Simulation summary

DFT (r2SCAN) run on SnGeSi2 (space group P-1, no. 2) finished: conventional cell volume = 1952 Å³, number of formula units Z = 20
DFT-PBEsol run on Bi2Sn2NaK (space group P4mm, no. 99) finished: conventional cell volume = 218.1 Å³, number of formula units Z = 1